Computed values

formula, space group, case, theory, elastic Debye temperature [K]
La4Au3Pb, Pmm2, on the lattice of La4Au3Ge, DFT (r2SCAN), 138.3
Y-Sc-Zn-In compound YScZnIn, F-43m, -, DFT (PBEsol), 288.3
Ge7SSe5Te, R3m, -, DFT (PBEsol), 281.6
Ti-Mn-Ga compound TiMnGa, I4mm, -, hybrid DFT (HSE06), 527.4